Computed values

Sr3Au4In2 in C2/m
functional: DFT-r2SCAN
plasma frequency: 3.71 eV
rms Fermi velocity: 5.02 ×10⁵ m/s
resistivity times mean free path: 20.4 ×10⁻¹⁶ Ω m²
lowest plasma frequency: 2.64 eV
highest plasma frequency: 4.74 eV
resistivity times mean free path along best axis: 12.3 ×10⁻¹⁶ Ω m²

2H-BaCoO3
functional: DFT-HSE06
computed band gap: 2.70 eV

Mo4Cr2Zn3C3 in C2/c
functional: DFT-r2SCAN
magnetisation: 0.28 T
spin polarisation at Fermi level: -19 %

SrCaZnN2 in I4mm
functional: DFT-r2SCAN
energy above hull: 33 meV/atom
cohesive energy: 3.75 eV/atom
density: 4.18 g/cm³

Cu2CdHfSe4 in I-42m, +1% uniaxial strain along [001], other dimensions held
functional: DFT-HSE06
mean distance to the nearest neighbour: 2.505 Å
shortest distance from Se to its first shell of neighbours: 2.475 Å
longest distance from Se to its first shell of neighbours: 2.666 Å

CsAuF6 in R-3
functional: DFT-r2SCAN
gap slope with pressure: -19.5 meV/GPa
computed gap slope with log volume: 0.29 eV
computed least direct gap slope with log volume: 0.29 eV
hydrostatic bulk modulus: 15.0 GPa

La2Mo2O7 in Pnnm
functional: r2SCAN+U
elastic constant (C44): 59.8 GPa
elastic constant (C55): 66.3 GPa
elastic constant (C66): 41.8 GPa

C5H2N2O6U in C2/c
functional: DFT-HSE06
computed band gap: 3.61 eV

Pb5ZrTi4O15 in Cmm2
functional: r2SCAN+U
density: 7.74 g/cm³
energy above competing phases: 10 meV/atom

SnGeBi4Se8 in Cm, free-standing 2D crystal, 1L nanosheet
functional: DFT (LDA)
cleavage energy: 0.33 J/m²

ScGa2 on CdSe(000-1)
functional: DFT-r2SCAN
interface energy: -0.32 J/m²

TlPO2F2 in Cmcm
functional: r2SCAN+rVV10
electron mass (along c): 0.44 m_e
electron mass (along a): 0.72 m_e
electron mass (along b): 1.0 m_e

CsKPb2O3 in C2
functional: DFT-HSE06
mean electron effective mass: 0.57 electron masses

BaCaTi2O6 in Amm2, for T = 600 K
functional: DFT-r2SCAN
cubic forces at classical thermal displacements percent of harmonic: 21
four phonon percent of heat carrying phonons scattering: 13
tunnelling percent of conductivity: 29

TlInP2Se6 in P-1, at the r2SCAN+rVV10 geometry
functional: PBEsol with ACBN0's U's
computed band gap: 1.74 eV

Ba3As2 in P-3m1
functional: r2SCAN+rVV10
distance to the next valence band: 0.84 eV

MnFe2Ni8 in C2/m, uniaxial strain ε = +1.2% along [100]
functional: DFT-PBEsol
net magnetic moment: 1.21 μB per atom

Ca3Mg4Au4 in Immm
functional: DFT-r2SCAN
unscreened plasma energy of free electrons: 4.04 eV
least unscreened plasma energy over polarisations: 3.35 eV
lowest plasmon: 9.31 eV
plasmonic quality −ε1/ε2 at 633 nm: 1.5
sunlight absorbed by an opaque piece: 25 %
daylight through a 10 nm film: 39 %

CsLi2Cl3 in Pbcn
functional: r2SCAN+rVV10
mean phonon frequency (Cs): 50 cm-1
mean phonon frequency (Li): 349 cm-1
mean phonon frequency (Cl): 134 cm-1

GeSiC2 in P-6m2, under 3 GPa
functional: rev-vdW-DF2
volume: 13.8 Å³ per atom

Cd4ZnS5 in I-4
functional: r2SCAN+rVV10
density: 4.72 g/cm³
energy above competing phases: 6 meV/atom
cohesive energy: 3.04 eV/atom

AlAs in F-43m
functional: DFT-HSE06
computed band gap with spin-orbit coupling: 1.98 eV
experimental value: band gap 2.17 eV (298 K)

BaZnIn(010) surface in C2/m, t_film = 5.0 Å
functional: DFT-PBEsol
work function: 2.72 eV

Sc4BP2 in I4/mmm
functional: SCAN+rVV10
computed band gap: 0.00 eV

CsReCl6 in C2/c
functional: r2SCAN+rVV10
states at Fermi level with spin-orbit coupling: 0.42 per eV per atom

Rb2KPdF6 in I4/m
functional: DFT-HSE06
computed band gap: 3.05 eV

non-crystalline GaO (atomic ratio Ga:O = 40:60), Gd_Ga, site average
functional: DFT-HSE06
remark: this method failed its lab check; a learned potential made the glass
transition level above valence band (+1/0): 0.69 eV
transition level below conduction band (+1/0): 3.06 eV

Li3PuSe3 in R-3
functional: DFT-r2SCAN
formation energy: -1.60 eV per atom

Ti3Cr2 in R-3m, constrained to the Ti3Mo2 lattice
functional: DFT-r2SCAN
computed band gap: 0.00 eV

IrAu2Zn6 in C2/m
functional: DFT-r2SCAN
remark: metallic, and in good metals electrons carry most of the heat
bulk over shear modulus: 3.19
longitudinal sound speed: 4.05 km/s
transverse sound speed: 1.90 km/s
mean sound speed: 2.14 km/s
Debye temperature: 261 K
minimum lattice thermal conductivity: 0.73 W/(m K)

Mg2Au2Ga in Fdd2
functional: DFT (LDA)
density of states within about 0.2 eV of the Fermi level: 0.311 states/eV per atom
energy relative to the Immm structure: 19.88 meV/atom

I4/mmm In(101) on P-4m2 AlInAs2(112) [zincblende (110)]
functional: r2SCAN+rVV10
shortest distance across: 2.70 Å
interface dipole: -0.728 eV